Within DFT (r2SCAN), CrRe2Se4 [P1, #1] is found to have an average Bader volume of Cr of 9.7 Å³, an average Bader volume of Re of 14.8 Å³ and an average Bader volume of Se of 26.6 Å³. ZrTi5Pd6 [Cmmm, #65] was studied in DFT (r2SCAN), where its average Bader volume of Zr equals 13.9 Å³, its average Bader volume of Ti equals 11.0 Å³ and its average Bader volume of Pd equals 20.4 Å³. Within r²SCAN+rVV10, C6H8N2 [P2_1/c, #14] is found to have an average Bader volume of C of 9.1 Å³, an average Bader volume of H of 6.0 Å³ and an average Bader volume of N of 16.0 Å³. Mg3Au2Al [Ibam, #72] was studied in DFT (r2SCAN), where its average Bader volume of Mg equals 6.9 Å³, its average Bader volume of Au equals 41.9 Å³ and its average Bader volume of Al equals 9.9 Å³.